Calculated properties

According to r2SCAN, Mg2ScO2(BO3) (P2/m) has a net magnetic moment of 0.00 μB per formula unit.
According to r2SCAN, NiIn4C2 (P21/m) has a net magnetic moment of 0.00 μB per formula unit.
At the r2SCAN+rVV10 level, Ag2Mn2TiSe6 (P-31m) (remark: another spin order may be lower) shows a net magnetic moment of 8.00 μB per formula unit.
At the r2SCAN level, RbHg2O2 (C2/m) shows a net magnetic moment of 0.00 μB per formula unit.
At the r2SCAN level, Mn5Fe (C2/m) shows a net magnetic moment of 0.00 μB per formula unit.
At the r2SCAN+rVV10 level, alpha-lead tin fluoride (P4/nmm) shows a net magnetic moment of 0.00 μB per formula unit.
According to r2SCAN+rVV10, Lu2SnSe4 (Fd-3m) has a net magnetic moment of 0.00 μB per formula unit.
According to r2SCAN+rVV10, Ba4Bi2Te (I-42d) has a net magnetic moment of 0.00 μB per formula unit.